| crystal | space group | functional | remark | result |
|---|---|---|---|---|
| a-AlSmO3 deposited on Si | - | r2SCAN with hybrid band edges | a learned potential made the glass; this method failed its lab check; 4f levels left out | conduction-edge offset (insulator relative to the semiconductor) 2.06 eV; valence-edge offset (hole barrier) 3.05 eV |
| ScRuSb | Pnma | r²SCAN | - | magnitude of the Ru quadrupole coupling constant 77.7 MHz; highest ν_NQR(Ru) 20.9 MHz; electric field gradient Vzz at Sb 8.87 ×10²¹ V/m²; asymmetry parameter of the electric field gradient at Sb 0.10; magnitude of the Sb quadrupole coupling constant 116 MHz; highest ν_NQR(Sb) 34.9 MHz |